First-principles data

| crystal | space group | theory | r2SCAN gap without the coupling [eV] | experiment |
|---|---|---|---|---|
| C$_{10}$H$_{20}$N$_6$NiO$_8$S$_2$ | P$\bar{1}$ | r2SCAN meta-GGA | 1.85 | - |
| C6H18SSi2 | C2/c | r2SCAN meta-GGA | 5.13 | - |
| Tl$_2$BeSnSe$_4$ | I$\bar{4}$ | r2SCAN meta-GGA | 1.64 | - |
| Ba$_4$SnTe$_5$ | I4 | r2SCAN meta-GGA | 2.00 | - |
| C$_4$H$_6$N$_6$O$_3$ | C2/c | r2SCAN meta-GGA | 2.47 | - |
| InGa$_2$Te$_3$ | C2/m | r2SCAN meta-GGA | 1.28 | - |
| Tl$_2$ScSbTe$_4$ | P2/m | r2SCAN meta-GGA | 0.30 | - |
| RbNbO(AsO4)Cl | P4/nmm | r2SCAN meta-GGA | 3.75 | - |
| PdTeO$_3$ | C2/m | r2SCAN meta-GGA | 1.30 | - |
| BaZnB$_2$O$_5$ | C2 | r2SCAN meta-GGA | 4.17 | - |
| 2H-WTe2 | P63/mmc | r2SCAN meta-GGA | 0.98 | WTe2 (1T'): band gap = 0.06 eV (monolayer, film, epitaxial, approximate, spin-orbit gap, STS and ARPES) |
| Nb3SeICl6 | P3m1 | r2SCAN meta-GGA | 0.95 | - |
| InGaTe$_3$ | P2$_1$/c | r2SCAN meta-GGA | 0.84 | - |